r2SCAN gives orthorhombic tungsten monoboride a thermal pressure at 300 K (a) of 6.5 MPa/K, a thermal pressure at 300 K (b) of 5.7 MPa/K and a thermal pressure at 300 K (c) of 5.5 MPa/K.